[SevenNet-0+D3(BJ) (machine-learned potential)] AlSe [C2/m]: unit cell volume = 199.9 Å³, number of formula units Z = 4
[r2SCAN] Pd₁₄CuAl [Amm2]: unit-cell volume (Z = 2) = 469.4 Å³, volume per atom = 14.67 Å³
[PET-MAD-S 1.6 (machine-learned potential)] Sr2NI [R-3m]: unit cell volume (hexagonal axes) = 324.6 Å³, number of atoms in the cell = 12
[r2SCAN] Cs3Sc(BO3)2 [P21/c]: volume of the unit cell = 933.1 Å³, number of formula units Z = 4
[PBEsol] HfTi3Se8 [P1]: unit cell volume (12 atoms) = 243.3 Å³
[PBE] CuAu-ordered InGaSb2 [P-4m2]: volume of the unit cell (4 atoms) = 134.5 Å³, volume per atom = 33.62 Å³
[HSE06+D3] HfGeS₃ [P2₁/m]: cell volume (Z = 2) = 210.8 Å³, volume per atom = 21.08 Å³
[HSE06] CaSe₃ [Cmcm]: volume of the conventional unit cell (Z = 4) = 439.0 Å³
[MS-B86bl] TaMoAu₂ [Cmmm]: cell volume = 131.7 Å³, number of formula units Z = 2, volume per atom = 16.46 Å³
[r2SCAN] Ni5CuSi3 [P63/mcm]: cell volume (Z = 2) = 194.6 Å³
[r2SCAN] Sr₄SnSi₂GeO₁₂ [P1]: unit cell volume = 300.7 Å³, number of formula units Z = 1
[MACE-MPA-0 (machine-learned potential)] Ba2BiSb3 [C2/m] (remark: doubtful): volume of the unit cell = 415.4 Å³, number of atoms in the cell = 12, volume per atom = 34.61 Å³
[r2SCAN] Hg₄Be₃Se₂Te₅ [R3m]: unit-cell volume (hexagonal axes) = 1181 Å³, number of formula units Z = 3, volume per atom = 28.12 Å³
[rev-vdW-DF2] LiSnF3 [R3m]: cell volume V (hexagonal axes) = 201.9 Å³, number of atoms in the cell = 15, volume per atom = 13.46 Å³
[LDA] MgCr2O4 [Fd-3m]: unit cell volume (Z = 8) = 549.4 Å³
[RPBE] Rb₅Au₃ [P3m1]: unit cell volume (Z = 1) = 442.0 Å³
[r2SCAN] ErIrIn [P-62m]: unit cell volume (9 atoms) = 186.8 Å³, volume per atom = 20.76 Å³
[optB88-vdW] LaAgSb₂ [P4/nmm]: cell volume (8 atoms) = 215.0 Å³
[PET-OMAD-S (machine-learned potential)] Li₄Mg₄Bi₃As [P4̄3m]: unit-cell volume = 287.5 Å³, number of atoms in the cell = 12
[r2SCAN] Mg₄IrPdSi₂ [P6̄m2]: unit-cell volume = 134.6 Å³, number of formula units Z = 1
[LDA] Ga₃V₃P₈ [P6̄]: volume of the unit cell = 269.2 Å³, number of formula units Z = 1, volume per atom = 19.23 Å³
[r2SCAN] Mg₄S₂SeTe [C2/m]: unit-cell volume (16 atoms) = 327.5 Å³, volume per atom = 20.47 Å³
[r2SCAN] La₂Pd₄AuSi₃ [P4̄m2]: unit cell volume = 190.7 Å³, number of formula units Z = 1
[PBEsol] CaPb₂SnTe₄ [P2/m]: unit cell volume (Z = 1) = 259.7 Å³
[r2SCAN] Lu₂MnSn₂ [P4/mbm]: conventional cell volume = 238.2 Å³, number of formula units Z = 2
[r2SCAN] Ru₄C [P6₃/mmc]: cell volume V (Z = 2) = 120.2 Å³
[r2SCAN+D4] LuGeTe4 [Cmcm]: unit-cell volume (24 atoms) = 754.6 Å³
[PBE] CoCuAl3 [P3m1]: cell volume = 71.55 Å³, number of atoms in the cell = 5, volume per atom = 14.31 Å³
[PET-OMat-S (machine-learned potential)] CuNiAl [I4mm]: cell volume V (6 atoms) = 72.35 Å³
[r2SCAN+rVV10] BiMoO₄ [P2₁/c]: unit cell volume = 623.5 Å³, number of formula units Z = 8
[r2SCAN+rVV10] Cu₅GaO₃S [Pc]: cell volume = 991.2 Å³, number of formula units Z = 8
[r2SCAN] Ruddlesden-Popper K₃Zn₂F₇: volume of the conventional unit cell = 345.8 Å³, number of formula units Z = 2